First-principles data

Q: What does r2SCAN+rVV10 give for BiLaOS2 (space group P4/nmm, no. 129)?
A: The crystallographic density D_x is 6.26 g cm⁻³ and the cohesive energy is 5.14 eV per atom.

Q: What does r2SCAN+rVV10 give for InNb2S4 (space group R-3m, no. 166)?
A: The mean atomic volume is 19.9 Å³/atom.

Q: What does r2SCAN give for Co4P10Si2Sr (space group Pnnm, no. 58)?
A: The formation energy is -0.55 eV per atom.

Q: What does HSE06 give for ordered Rb0.5K0.5GeI3 (space group P21, no. 4)?
A: The calculated band gap is 3.06 eV.

Q: What does r2SCAN give for Mg5Rh3Sb (space group Fmm2, no. 42)?
A: The formation energy is -0.47 eV per atom.

Task: estimate the r2SCAN+U result for F7Li3OV2 (space group Cm, no. 8).
Answer: formation energy -3.07 eV per atom

Q: What does PBE give for As2MgY2 (space group P4/mbm, no. 127)?
A: The net magnetization is 0.00 μB/atom.

Q: What does r2SCANh give for pentalithium gallate (Li5GaO4) (space group P-42m, no. 111)?
A: The formation energy is -1.99 eV per atom.

Task: estimate the r2SCAN, static, by perturbation theory result for lithium metavanadate (LiVO3) (space group R3c, no. 161).
Answer: zero-frequency second-order non-linear optical coefficient d of the powder 23.43 pm/V and static SHG coefficient d for parallel polarizations in the optimal direction 31.29 pm/V

Q: What does PBEsol give for Heusler TiRu2Al (space group Fm-3m)?
A: The formation energy is -0.74 eV per atom.

Task: estimate the G0W0 with the Wannier-Mott model (from r2SCAN) result for Ag2Ba2Te3 (space group R-3m, no. 166) (remark: with the binding by the Wannier-Mott model).
Answer: calculated G0W0+BSE optical gap 2.28 eV

Task: estimate the PBEsol result for Co6TiW (space group P-6m2, no. 187).
Answer: lowest ω_opt(Γ) (< 0 if imaginary) 132.3 1/cm, ab-plane electron-phonon resistivity at 300 K 14.61 μΩ-cm, ρ_ph(300 K) along c 10.81 μΩ-cm, total EPC strength λ 0.203 and electronic mean free path at T = 300 K 8.126 nm

Task: estimate the LDA result for palladium sulfide (PdS) (space group P42/mmc, no. 131).
Answer: formation energy -0.48 eV per atom
Experiment gives PdS (P42/m) a formation enthalpy of -75 kJ/mol.

Q: What does MACE-MPA-0 (machine-learned potential) give for C54 titanium disilicide (+1% equibiaxial strain in (001))?
A: The energy relative to the unstrained structure is 2.305 meV atom⁻¹ and the average in-plane normal stress (+ tensile, − compressive) is 2.629 GPa.

Task: estimate the r2SCAN result for hydrogen replacing fluorine in anti-CdI2-type silver subfluoride (dopant: H, 11.1%).
Answer: DOS near E_F (about ±0.4 eV) 0.111 states/eV per atom

Task: estimate the PBEsol result for AlIrLaSi (space group Cmcm, no. 63).
Answer: Allen–Dynes logarithmic average frequency 10.9 meV, defect-free London length λ_L 59 nm, intrinsic coherence length ξ_0 96 nm, superconducting gap anisotropy on the Fermi surface 33 % and λ × mean-squared phonon energy 226 meV²

Task: estimate the PET-OMat-S (machine-learned potential) result for In3P2Sb (space group Imm2, no. 44).
Answer: lowest ω_opt(Γ) (< 0 if imaginary) 48.88 1/cm

Task: estimate the PBE result for L12 ScAl3 (space group Pm-3m).
Answer: DOS near E_F (about ±0.2 eV) 0.315 states/eV per atom and mean Fermi velocity ⟨v_F⟩ 7.555 10⁵ m/s

Task: estimate the r2SCAN+rVV10 result for ThNI (space group P4/nmm).
Answer: crystallographic density D_x 7.92 g cm⁻³, decomposition energy ΔE_d (compound minus competing phases) -370 meV atom⁻¹ and cohesive energy 6.26 eV per atom

Task: estimate the r2SCAN+rVV10 result for ordered Rb1.5Na0.5Se (space group Ibam, no. 72).
Answer: net magnetization 0.00 μB/atom

Q: What does r2SCAN give for NaTe (space group P63/mmc, no. 194)?
A: The crystallographic density D_x is 3.87 g cm⁻³, the decomposition energy ΔE_d (compound minus competing phases) is 32 meV atom⁻¹, the cohesive energy is 2.51 eV per atom and the density of states at the Fermi level is 0.46 per eV per atom.

Task: estimate the r2SCAN result for La2Mn3O9 (space group Cmmm, no. 65).
Answer: crystallographic density D_x 6.06 g cm⁻³ and cohesive energy 5.70 eV per atom

Q: What does PBE give for CuRuTi2 (space group P4/mmm, no. 123) (remark: doubtful: it includes the strain energy of another functional's geometry)?
A: The formation energy is -0.38 eV per atom.

Q: What does r2SCANh give for Cu3SbSe3 (space group R-3)?
A: The net magnetization is 0.00 μB/atom.

Task: estimate the r2SCANh result for AsMgNa (space group P4/nmm, no. 129).
Answer: formation energy -0.81 eV per atom

Task: estimate the LAK result for BaMg2Sb2 (space group P-3m1, no. 164) (at 3 gigapascals).
Answer: hole effective mass (harmonic mean over directions) 0.280 m_0

Q: What does r2SCAN+rVV10 give for Bi2BrCuO4 (space group C2/m, no. 12) (without spin polarization)?
A: The formation energy is -1.08 eV per atom.

Q: What does r2SCAN+rVV10 give for HfSeS2 (space group P21/m)?
A: The crystallographic density D_x is 6.12 g cm⁻³, the decomposition energy ΔE_d (compound minus competing phases) is 77 meV atom⁻¹ and the cohesive energy is 5.16 eV per atom.

Q: What does MACE-MPA-0 (machine-learned potential) give for Hf2V2CN3 (space group C2/m) (+3% biaxial strain in the (100) plane)?
A: The energy relative to the unstrained structure is 23.06 meV atom⁻¹ and the average in-plane normal stress (+ tensile, − compressive) is 11.35 GPa.

Q: What does r2SCAN give for MgO4Ta2 (space group Pnnm, no. 58)?
A: The crystallographic density D_x is 9.63 g cm⁻³, the decomposition energy ΔE_d (compound minus competing phases) is 43 meV atom⁻¹ and the cohesive energy is 6.86 eV per atom.

Task: estimate the PBEsol result for Ni3CdZn2 (space group P4/mmm).
Answer: Allen–Dynes logarithmic average frequency 13.8 meV and λ × mean-squared phonon energy 40 meV²

Q: What does r2SCAN+rVV10 with independent particles and HSE06's gap, at long wavelengths give for CuLiO2 (space group P21/c, no. 14) (gap: HSE06, wavelength: 589, thickness: 500)?
A: The static refractive index in the independent-particle approximation is 2.93 and the static birefringence Δn (IPA) is 0.379.